Na₂Cd₃O₄ in C2/m by r²SCAN -> hole effective mass along [010] 0.44 mₑ, m*_h (∥ [101̄]) 8.0 mₑ
K3AgNi2F9 in C2/m by r2SCAN+U -> effective mass of holes in a direction inclined at 2° to [101̄] 0.94 mₑ, effective mass of holes in a direction inclined at 22° to [101] 5.5 mₑ, hole effective mass along [010] 8.8 mₑ